RuPdZnAl (F-43m, no. 216) was studied in r²SCAN, where its plasma frequency equals 5.74 eV, its rms Fermi velocity equals 7.35 ×10⁵ m/s and its resistivity times mean free path equals 11.4 ×10⁻¹⁶ Ω m². SnGe$_{2}$S$_{6}$ (C2/c, no. 15) was studied in GGA-PBEsol, where its elastic Debye temperature equals 213.6 K. Within WC, TaNiCo (P6$_{3}$/mmc, no. 194) is found to have a density of states within about 0.2 eV of the Fermi level of 0.762 states/eV per atom. Within DFT-LDA, MgV$_{4}$O$_{10}$ (Amm2, no. 38) is found to have a density of states within about 0.4 eV of the Fermi level of 0.279 states/eV per atom, a spin polarisation near the Fermi level of 59.47 % and a largest spin moment on one atom of 0.489 μB. KDy(CO$_{3}$)$_{2}$ (C2/c, no. 15) was studied in r²SCAN, where its electron density of states mass equals 1.3 m_e, its effective density of conduction states at 300 K equals 3.9e+19 per cm³, its distance to the next conduction band equals 0.28 eV, its hole mass equals 3.4 m_e, its hole density of states mass equals 4.5 m_e and its effective density of valence states at 300 K equals 2.4e+20 per cm³. Within GGA-PBEsol, Al$_{3}$BAs$_{3}$Sb (P3m1, no. 156) (remark: doubtful: differences from other cells or methods may come from unequal k-meshes, smearings or other settings) is found to have a lowest optical phonon at the zone centre (negative if imaginary) of 43.38 cm⁻¹. Within HSE06 with spin–orbit coupling, K$_{2}$Au$_{2}$P$_{2}$Se$_{6}$ (C2/m, no. 12) is found to have a undoped Seebeck coefficient (900 K) of -536 μV/K. CdZn$_{3}$S$_{4}$ (P-43m, no. 215) (at 600 kelvin) was studied in r²SCAN, where its median free path (heat carriers) equals 97 nm, its median speed (heat carriers) equals 2.6 km/s and its median lifetime (heat carriers) equals 34 ps. Within r2SCAN+rVV10 with HSE06 band edges, a S antisite on the Ge site (SGe) in Ge$_{8}$Se$_{7}$S (P-1, no. 2) (Wyckoff 2i, at 0.35 0.46 0.12 in direct coordinates) (remark: further charges may be stable) is found to have a transition level above valence band (0/-2) of 0.66 eV and a transition level below conduction band (0/-2) of 0.75 eV. SrCa$_{4}$Co$_{2}$N$_{4}$ (P4/ncc, no. 130) was studied in r²SCAN, where its field gradient Vzz (N) equals 2.02 ×10²¹ V/m², its field gradient's asymmetry (N) equals 0.52, its quadrupole coupling size (N) equals 0.997 MHz and its highest NQR line (N) equals 0.876 MHz. Within r2SCAN+U, KFeO$_{2}$ (potassium ferrite) (Immm, no. 71) is found to have a net moment of 0.00 μB/atom. Within r2SCAN with HSE06 band edges, a Tb substitutional on In in In6MoO12 (R-3) (in the growth that favours it most) (remark: further charges may be stable) is found to have a formation energy with Fermi level in mid gap of 0.65 eV.